formula  space group  method  remark  result
Sc3CoRh2Pt6  C2/m  PBEsol+DMFT  -  maximum long-time d-shell magnetic moment in the paramagnetic phase 1.711 μB; max. instantaneous d moment 1.912 μB
Sn₃Pt₂Sr₂  C2/m, no. 12  r2SCAN  -  absorption cross section per unit volume of a small sphere in water from 400 to 700 nm 21 μm²/μm³; absorption cross section per unit volume of a small sphere in water from 700 to 1350 nm 5.9 μm²/μm³
SnTiS₄  P2₁/c, no. 14  PET-MAD-S 1.6 (machine-learned potential)  -  formation energy per atom -0.8 eV/atom
In3GaAl3P7  R3m  PET-OMAD-S+D3(BJ) (machine-learned potential)  without LO-TO splitting  highest optical phonon frequency at Γ 460 cm-1